Calculated properties

| compound | space group | functional | remark | result |
|---|---|---|---|---|
| orthorhombic SrCu2Si | #59 | r2SCAN | - | cell volume per atom 19.4 A^3/atom |
| rock salt-type NaCl(001)–Sb(0001) interface | - | r²SCAN+rVV10 | this method failed a lab check: a work of adhesion's change between two substrates | interface separation energy 0.21 J/m²; W_adh (upper limit 2 × metal surface energy) 0.21 J/m²; Young contact angle θ_Y 107 degrees |
| Co2MoAl | P4/mmm | r2SCAN | - | ε_2^inter(3 eV) 25; ε_2^inter(5 eV) 11 |
| Ba2PtZn | Amm2 | r2SCAN | - | lightness in the CIE L*a*b* color space 74; a* 9; CIELAB b* 8; C* (CIELAB color) 12 |